Calculated properties

GAM gives Bi-IV a volume of the unit cell of 536.8 Å³, a number of atoms in the cell of 16 and a volume per atom of 33.55 Å³.